DFT results

hexagonal CaY6Ag [No. 187] by PBE+SOC => unit-cell volume (Z = 1) 248.1 Å³
Li2CaSnO4 [P-3m1] by LDA => conventional cell volume 100.6 Å³, number of formula units Z 1
rhombohedral FeCoF6 [No. 148] by r²SCAN => cell volume (hexagonal axes) 299.0 Å³, number of atoms in the cell 24
hexagonal LiTaTe2 [No. 194] by r2SCAN+rVV10 => volume of the conventional unit cell 179.0 Å³, number of atoms in the cell 8, volume per atom 22.38 Å³
CuCrS2 [R3m] by PBEsol => unit cell volume (hexagonal axes) 187.9 Å³, number of atoms in the cell 12
rhombohedral InScZnO4 [No. 160] by r²SCAN => unit cell volume (hexagonal axes, Z = 3) 266.4 Å³
monoclinic Cd5Hg5S2Se8 [No. 8] by Stillinger-Weber (force field) => cell volume V 1092 Å³, number of formula units Z 2, volume per atom 27.29 Å³
cubic Ba2ZrTiO6 [No. 225] by rigid-ion Morse (force field) => unit cell volume 548.4 Å³, number of formula units Z 4
LiSr2SbTe [P63/mmc] by r2SCAN+rVV10 => cell volume 315.3 Å³, number of atoms in the cell 10
tetragonal CsGeClBr2 [No. 99] by MACE-MPA-0 (machine-learned potential) => conventional cell volume (5 atoms) 179.1 Å³, volume per atom 35.83 Å³
tetragonal SrLaVO4 [No. 107] by SevenNet-0 (machine-learned potential) => volume of the unit cell 196.1 Å³, number of formula units Z 2
K3Li2Ti2F11 [Immm] by r2SCAN+U => volume of the unit cell (36 atoms) 511.9 Å³, volume per atom 14.22 Å³
cubic Y2ZnIn [No. 225] by PBEsol => cell volume 379.9 Å³, number of formula units Z 4
tetragonal Cd2Sn2SeTe3 [No. 123] by PBE => volume of the unit cell (8 atoms) 235.7 Å³
rhombohedral CsRb3Au7Sn2 [No. 160] by PET-OMat-S (machine-learned potential) => unit cell volume (hexagonal axes) 1253 Å³, number of atoms in the cell 39
cubic Na2CuScF6 [No. 225] by PBE => volume of the unit cell 591.4 Å³, number of formula units Z 4, volume per atom 14.79 Å³